According to r²SCAN with HSE06 band edges, La3In on H-terminated diamond(111) (remark: this method failed its lab check) has an E_c − E_F at the interface of 3.70 eV and an E_F − E_v at the interface of 1.60 eV.

According to r²SCAN with HSE06 band edges, V2B3 on AlSb(110) (remark: this method failed its lab check) has an E_c − E_F at the interface of 0.91 eV and an E_F − E_v at the interface of 0.66 eV.

According to r²SCAN+rVV10 with HSE06 band edges, a hexagonal Ru(10-11) contact to cubic C(100), fit 4 (remark: this method failed a lab check: a barrier's change between two metals on one substrate) has an E_c − E_F at the interface of 4.39 eV and an E_F − E_v at the interface of 0.914 eV.

According to r²SCAN+rVV10 with HSE06 band edges, the ML PtTe₂/Zn(10-10) interface (remark: this method failed a lab check: a barrier's change between two contacts, against spectra) has an E_c − E_F at the interface of 0.692 eV and an E_F − E_v at the interface of -0.041 eV.

According to r²SCAN+rVV10 with HSE06 band edges, a hexagonal YCu₅(10-10) contact to orthorhombic KO(111) (remark: this method failed a lab check: a barrier's change between two metals on one substrate) has an E_c − E_F at the interface of 1.74 eV and an E_F − E_v at the interface of 2.50 eV.

At the r²SCAN with HSE06 band edges level, WRh₃/4H-SiC(000-1) (remark: this method failed its lab check) shows an E_c − E_F at the interface of 2.25 eV and an E_F − E_v at the interface of 0.89 eV.

At the r²SCAN+rVV10 with HSE06 band edges level, a bcc Cr(110) contact to cubic La₂O₃(110) (remark: this method failed a lab check: a barrier's change between two metals on one substrate) shows an E_c − E_F at the interface of 1.48 eV and an E_F − E_v at the interface of 3.43 eV.

According to r²SCAN with HSE06 band edges, HfIr₃/Ge(100) (remark: this method failed its lab check) has an E_c − E_F at the interface of 0.51 eV and an E_F − E_v at the interface of 0.15 eV.